Simulation summary

Heusler Ni2LiGe (Fm-3m); r2SCAN; net magnetic moment: 0.00 μB/formula unit
rhombohedral Be2MgS3 (R3m); HSE06; M_tot per f.u.: 0.00 μ_B
UNb3 (P4/mmm); PBE; total spin moment: 0.00 μB/formula unit
In36OsTe18Se17 (P3m1); r²SCAN+rVV10; net magnetic moment: 0.45 μB/formula unit
triclinic NpCeNa2Br8 (P-1); r²SCAN+U; total magnetic moment: 5.00 μB/formula unit
tetragonal Fe2SeTe (P4/nmm); revPBE (remark: another spin order may be lower); total spin moment: 4.03 μB/formula unit
trigonal MoReTi2S8 (P3m1); r2SCAN (remark: doubtful: the run may have ended in a false, metastable or unconverged electronic or spin state); net magnetic moment: 0.02 μB per formula unit
tetragonal Ru3Sr2BaO9 (P4/mmm); SCAN (remark: another spin order may be lower); magnetic moment per formula unit: 6.24 μB
tetragonal PtCdCl4 (P-42c); r2SCAN; magnetic moment: 0.00 μB/formula unit
Co5NiB2 (C2); PBEsol (remark: another spin order may be lower); total spin moment: 5.62 μB/formula unit
Hf2S5 (Pbcn); r²SCAN+rVV10; net moment per formula unit: 0.00 μB
rhombohedral manganese(III) chloride (R-3); rev-vdW-DF2; magnetic moment per formula unit: 4.0 μB